Computed values

Na2Ga4O7 (P-31m)
functional: r2SCAN+rVV10
unit cell volume: 146.5 Å³
number of atoms in the cell: 13
volume per atom: 11.27 Å³

CrAu8 (I4/mmm)
functional: MACE-MPA-0 (machine-learned potential)
unit cell volume (Z = 2): 321.8 Å³

As3 Ga4 In1 P2 (R3m, no. 160)
functional: DFT (r2SCAN)
unit cell volume (hexagonal axes): 684.8 Å³
number of formula units Z: 3
volume per atom: 22.83 Å³

CsCl-type TlI
functional: HSEsol
unit cell volume: 71.70 Å³
number of formula units Z: 1

O19 Sr7 W4 (C2/m, no. 12)
functional: r2SCANh
unit cell volume: 789.6 Å³
number of atoms in the cell: 60

AgCdGaS3 (Cm)
functional: r2SCAN+rVV10
unit cell volume (12 atoms): 269.9 Å³

As2 Ca4 Cd2 Se3 (P-3m1, no. 164)
functional: r2SCAN+rVV10
unit cell volume (11 atoms): 275.1 Å³

TiPtNi2 (P4/mmm)
functional: DFT-PBEsol
unit cell volume: 50.04 Å³
number of atoms in the cell: 4
volume per atom: 12.51 Å³

RbPSe3 (P3121)
functional: HSEsol
unit cell volume: 904.2 Å³
number of atoms in the cell: 30

Cr3 La5 O18 Tc3 (P1, no. 1)
functional: DFT (r2SCAN)
unit cell volume: 358.4 Å³
number of formula units Z: 1
volume per atom: 12.36 Å³

Cu1 Fe3 (I4/mmm, no. 139)
functional: DFT-PBEsol
unit cell volume: 89.30 Å³
number of atoms in the cell: 8

N5 Sc4 Ta1 (Immm, no. 71)
functional: DFT (r2SCAN)
unit cell volume (Z = 2): 221.4 Å³

Al3 Ga1 In4 P8 (P-4m2, no. 115)
functional: BLYP
unit cell volume: 393.1 Å³
number of atoms in the cell: 16

Au1 Ge3 Y3 (C2/m, no. 12)
functional: DFT (r2SCAN)
unit cell volume: 610.7 Å³
number of atoms in the cell: 28

Al2 Ga1 N5 Sc2 (R3m, no. 160)
functional: r2SCAN0
unit cell volume (hexagonal axes): 287.5 Å³
number of atoms in the cell: 30
volume per atom: 9.584 Å³

Mo2 V1 (P-3m1, no. 164)
functional: DFT (r2SCAN)
unit cell volume (3 atoms): 44.38 Å³